{"formula": "Li2MnF6", "sg": "P42/mnm", "xc": "PBEsol", "conventional cell volume (18 atoms) [Å³]": 183.4, "volume per atom [Å³]": 10.19}
{"formula": "Tl4CdPu3O12", "sg": "Im-3m", "xc": "r2SCAN+U", "volume of the unit cell [Å³]": 631.2, "number of formula units Z": 2}
{"formula": "Fe2P", "sg": "P-62m", "xc": "r2SCAN", "cell volume V (Z = 3) [Å³]": 98.55}
{"formula": "Nb3Se2", "sg": "I4/mmm", "xc": "rev-vdW-DF2", "cell volume [Å³]": 194.8, "number of atoms in the cell": 10}
{"formula": "KTa2Nb2O6", "sg": "P4/mmm", "xc": "r2SCAN", "unit-cell volume [Å³]": 140.6, "number of atoms in the cell": 11}
{"formula": "NiCd3", "sg": "Pm-3m", "xc": "PET-OMat-S (machine-learned potential)", "unit cell volume (Z = 1) [Å³]": 72.81}
{"formula": "ScNiGa2", "sg": "Cmcm", "xc": "r2SCAN", "conventional cell volume (Z = 4) [Å³]": 244.6}
{"formula": "Ge2Si3", "sg": "C2/m", "xc": "Tersoff (force field)", "volume of the conventional unit cell [Å³]": 420.3, "number of atoms in the cell": 20}
{"formula": "RuSn2", "sg": "P42/mnm", "xc": "PBE", "unit cell volume (Z = 2) [Å³]": 146.1}
{"formula": "Sr4SnTe5", "sg": "R-3m", "xc": "PBEsol", "cell volume (hexagonal axes, Z = 3) [Å³]": 1057, "volume per atom [Å³]": 35.22}
{"formula": "Be2Zn3Se5", "sg": "R3m", "xc": "r2SCAN", "unit cell volume (hexagonal axes) [Å³]": 616.4, "number of formula units Z": 3, "volume per atom [Å³]": 20.55}
{"formula": "V4Fe2NiPtSn4", "sg": "I-4", "xc": "PBEsol", "cell volume (24 atoms) [Å³]": 397.6}
{"formula": "TiNi2Al5", "sg": "P2/m", "xc": "rMS-RPBEl", "volume of the conventional unit cell [Å³]": 114.4, "number of formula units Z": 1, "volume per atom [Å³]": 14.30}
{"formula": "BiAsO4", "sg": "I41/a", "xc": "SevenNet-0 (machine-learned potential)", "volume of the unit cell [Å³]": 314.6, "number of atoms in the cell": 24}
{"formula": "BeCd3O4", "sg": "Cm", "xc": "LDA", "volume of the unit cell [Å³]": 205.5, "number of formula units Z": 2, "volume per atom [Å³]": 12.84}
{"formula": "TaPt", "sg": "Cmcm", "xc": "PBE", "conventional cell volume [Å³]": 135.0, "number of formula units Z": 4}